When Y$_3$MgCu$_4$ in R-3m, no. 166 is calculated with DFT-r2SCAN, the ε′(633 nm) is -2.9 and the imaginary dielectric function ε$_2$(633 nm) is 9.8.

When RbNa$_6$BiO$_6$ in R-3m, no. 166 is calculated with DFT-r2SCAN, the DOS effective mass m$_d$* of the conduction band is 0.38 m₀, the N$_C$ (300 K) is 5.9e+18 cm⁻³, the splitting between the lowest and second-lowest conduction bands is 3.18 eV, the effective mass (holes) is 8.3 m₀, the density of states effective mass of holes is 7.1 m₀ and the N$_v$ at 300 K is 4.7e+20 cm⁻³.

When VIr3 in Pm-3m is calculated with DFT-r2SCAN (remark: metallic, and in good metals electrons carry most of the heat), the electronic thermal conductivity LσT at 300 K (Wiedemann–Franz) is 67 W/mK, the K/G is 1.49, the P-wave velocity V$_P$ is 5.92 km/s, the shear sound velocity is 3.52 km/s, the mean sound velocity v$_m$ is 3.90 km/s, the Debye temperature is 484 K and the theoretical minimum κ$_L$ is 1.3 W/mK.

We ran DFT-r2SCAN on PdPt$_4$Cu$_4$ in I4/mmm, no. 139 and found that its shear modulus G is 65.5 GPa, its tensile modulus is 178 GPa, its Poisson's ratio (μ) is 0.36, its calculated density is 15.3 g cm⁻³, its bulk modulus of elasticity is 211 GPa and its A^U is 0.91.

When a substitutional fluorine impurity at the tellurium site in monoclinic gallium monotelluride (site 4i at 0.04 0 0.33) is calculated with r2SCAN+rVV10 with HSE06 band edges, the zero-phonon line energy E$_{ZPL}$ for capture of an electron by the defect with charge +1 is 0.91 eV, the structural relaxation energy after a defect of charge +1 captures an electron is 0.46 eV, the mean phonon energy of the q → q − 1 electron-capture transition with q = +1 is 11 meV, the Huang–Rhys factor (lower bound) for electron capture in the +1 charge state is 43.2, the classical barrier for nonradiative electron capture in the +1 charge state is 0.11 eV and the peak emission energy E$_{em}$ for electron capture at charge +1 (if radiative) is 0.45 eV.

When CaPd8Pt4 in I4/mmm is calculated with DFT-r2SCAN, the absorption cross section per unit volume of a small sphere in water from 400 to 700 nm is 16 μm²/μm³ and the absorption cross section per unit volume of a small sphere in water from 700 to 1350 nm is 3.3 μm²/μm³.

We ran DFT-r2SCAN on ErRh2Ge2 in I4/mmm and found that its resistivity–mean free path product along the worst axis is 20.5 ×10⁻¹⁶ Ω m².

We ran r2SCAN+rVV10 on a-Ta–La–O (23.3 at.% Ta, 7.4 at.% La and 69.3 at.% O) (remark: a learned potential made the glass) and found that its mass density (ρ) is 7.45 g cm⁻³.

When HfMoS$_3$Te in P3m1, no. 156 (at 0.5 GPa) is calculated with HSE06+D3(BJ), the mean atomic volume is 19.5 Å3/atom.

When Pm-3m KMgF3(100) on I-42m Cu2WS4(001) is calculated with r2SCAN+rVV10 with HSE06 band edges, the valence-band edge of KMgF$_3$ above that of Cu$_2$WS$_4$ is -2.56 eV and the conduction-band edge of KMgF$_3$ above that of Cu$_2$WS$_4$ is 4.93 eV.

We ran DFT-r2SCAN on ordered ZnSe$_{0.8}$S$_{0.2}$ in P3m1, no. 156 (remark: signs depend on the cell's orientation) and found that its electro-optical coefficient r33 is 2.46 pm/V, its electro-optical coefficient r13 is -1.13 pm/V, its electro-optical coefficient r51 is -1.08 pm/V and its electro-optical coefficient r22 is 0.03 pm/V.

When NiVTe in P-3m1, no. 164 is calculated with r2SCAN+rVV10, the average volume of nickel atoms by Bader partitioning is 13.4 Å^3, the average volume of vanadium atoms by Bader partitioning is 10.7 Å^3 and the average volume of tellurium atoms by Bader partitioning is 31.6 Å^3.

We ran DFT-r2SCAN on Ba$_2$InGaO$_5$ in Imma, no. 74 and found that its B$_0$ is 111 GPa.

We ran r2SCAN+rVV10 with HSE06 band edges on ML SnO supported on Zr(0001) (remark: this method failed a lab check: a barrier's change between two contacts, against spectra) and found that its barrier height Φ$_{Bn}$ is 1.59 eV and its barrier height Φ$_{Bp}$ is 2.40 eV.

We ran r2SCAN+rVV10 on I4/mmm TiH2(101) on Pmc21 ScAlN2(010) [wurtzite (10-10)] (remark: this method failed a lab check: work of separation) and found that its work of separation is 1.53 J/m^2.

When Sc$_2$GeTe in R3m, no. 160 is calculated with DFT-r2SCAN, the reflection dip wavelength λ$_{dip}$ is 660 nm and the reflectivity at the dip wavelength is 39 %.

We ran r2SCAN+rVV10 on Ba2SbCl in Pnma and found that its shortest Ba–Cl bond length is 3.19 Å and its shortest Ba–Sb bond length is 3.49 Å.

When BaMg$_2$Cu$_2$ in I4/mmm, no. 139 (-1.5% uniaxial strain along [001]) is calculated with DFT-HSE06, the density of states within about 0.2 eV of the Fermi energy is 0.468 states/eV per atom and the longitudinal stress in uniaxial tension (+) or compression (−) is -0.238 GPa.

When Ca$_5$AuGa$_2$ in I4/mcm, no. 140 is calculated with DFT-r2SCAN, the E$_f$ is -0.50 eV per atom.

When GdZnAsO in P4/nmm, no. 129 is calculated with DFT-r2SCAN, the net spin moment is 0.00 μB per atom.

When a neutral interstitial nitrogen atom in MgTa$_2$Pd$_9$ in P4/mmm, no. 123 (24-atom cell) is calculated with HSE12s, the density of states within about 0.4 eV of the Fermi energy is 0.229 states/eV per atom.

When LaCu$_2$BiO$_2$Se$_2$ in P4mm, no. 99 (+1.5% biaxial strain in the (100) plane) is calculated with AM05, the minimum optical phonon frequency ω$_{min}$ at the Γ point (imaginary modes negative) is 43.02 cm-1.

When NiGa$_2$S$_4$ (nickel thiogallate) in C2, no. 5 is calculated with DFT-r2SCAN, the shortest Ni–S bond length is 2.26 Å and the shortest Ga–S bond length is 2.28 Å.

We ran HSE06+SOC on the Ge/Si$_{0.0625}$Ge$_{0.9375}$ heterojunction, strained to Ge (110) and found that its conduction-band edge of Si$_{0.0625}$Ge$_{0.9375}$ above that of Ge is -0.0213 eV, its valence-band edge of Ge above that of Si$_{0.0625}$Ge$_{0.9375}$ is 0.0452 eV, its calculated E$_g$(Ge) is 0.716 eV and its calculated E$_g$(Si$_{0.0625}$Ge$_{0.9375}$) is 0.740 eV.